monoclinic Sc₂PtGe₂ (space group C2/m); DFT-r2SCAN; states at Fermi level with spin-orbit coupling: 0.66 per eV per atom
rhombohedral Ca₂Pd₂Au₁₅ (space group R3̄m); DFT-r2SCAN; states at Fermi level with spin-orbit coupling: 0.30 per eV per atom
orthorhombic Sr₃Ag₄Sn₄ (space group Immm); DFT-r2SCAN; states at Fermi level with spin-orbit coupling: 0.53 per eV per atom
Ti10AuSb5 (space group I422); DFT-r2SCAN; states at Fermi level with spin-orbit coupling: 0.65 per eV per atom
orthorhombic Ba₂AuGaTe₅ (space group Cmc2₁); r2SCAN+rVV10; states at Fermi level with spin-orbit coupling: 0.14 per eV per atom
cubic HfZr₃C₄ (space group Pm3̄m); DFT-r2SCAN; states at Fermi level with spin-orbit coupling: 0.12 per eV per atom; cohesive energy with spin-orbit coupling: 7.68 eV/atom
rhombohedral Ti₂Ir₃Sn₂ (space group R3m); DFT-r2SCAN; states at Fermi level with spin-orbit coupling: 0.73 per eV per atom
tetragonal Ta₂Au (space group P4₂/mnm); DFT-r2SCAN; states at Fermi level with spin-orbit coupling: 0.78 per eV per atom
cubic Sr₂PdPt (space group Fm3̄m); DFT-r2SCAN; states at Fermi level with spin-orbit coupling: 0.09 per eV per atom
Nb6PtGa (space group Pm-3); DFT-r2SCAN; states at Fermi level with spin-orbit coupling: 1.45 per eV per atom
tetragonal Y₂PdPt₃Ga₄ (space group P4̄m2); DFT-r2SCAN; states at Fermi level with spin-orbit coupling: 0.50 per eV per atom
orthorhombic Sr₃Pt₄Ge₄ (space group Immm); DFT-r2SCAN; states at Fermi level with spin-orbit coupling: 0.39 per eV per atom
orthorhombic NaAu₂Ga₄ (space group Pnma); DFT-r2SCAN; states at Fermi level with spin-orbit coupling: 0.24 per eV per atom
orthorhombic V₄WCr₃ (space group Pmmm); DFT-r2SCAN; states at Fermi level with spin-orbit coupling: 0.90 per eV per atom; cohesive energy with spin-orbit coupling: 4.54 eV/atom
monoclinic CaAu₈Al₂ (space group C2/m); DFT-r2SCAN; states at Fermi level with spin-orbit coupling: 0.27 per eV per atom
monoclinic NbPd₂Au₂ (space group C2/m); DFT-r2SCAN; states at Fermi level with spin-orbit coupling: 0.36 per eV per atom
orthorhombic Ag₂HgGeTe₂Se₂ (space group Fmm2); r2SCAN+rVV10; states at Fermi level with spin-orbit coupling: 0.005 per eV per atom
tetragonal V₅Pt₄Ga (space group P4/mmm); DFT-r2SCAN; states at Fermi level with spin-orbit coupling: 0.59 per eV per atom
HfZrRh2 (space group Cmcm); DFT-r2SCAN; states at Fermi level with spin-orbit coupling: 0.37 per eV per atom; cohesive energy with spin-orbit coupling: 6.46 eV/atom
cubic Laves phase PuPt₂; DFT-r2SCAN; states at Fermi level with spin-orbit coupling: 0.75 per eV per atom
rhombohedral La₄CeTh₃N₈ (space group R3̄m); DFT-r2SCAN; states at Fermi level with spin-orbit coupling: 0.40 per eV per atom
hexagonal ThMgZn₄ (space group P6/mmm); DFT-r2SCAN; states at Fermi level with spin-orbit coupling: 0.40 per eV per atom
tetragonal Sc₅In₂Sb (space group I4/mcm); DFT-r2SCAN; states at Fermi level with spin-orbit coupling: 0.73 per eV per atom
monoclinic Sc₆BiAs₂Te₃ (space group C2/m); DFT-r2SCAN; states at Fermi level with spin-orbit coupling: 0.39 per eV per atom